- Zr₄InC₃ (P6₃/mmc, No. 194): r2SCAN stiffness matrix element C11 345 GPa, stiffness matrix element C12 82.7 GPa, stiffness matrix element C13 76.4 GPa, stiffness matrix element C33 283 GPa, stiffness matrix element C44 102 GPa
- Au3Zn8 (C2/m): r2SCAN average QTAIM atomic volume of Au 20.7 Å^3, average QTAIM atomic volume of Zn 12.6 Å^3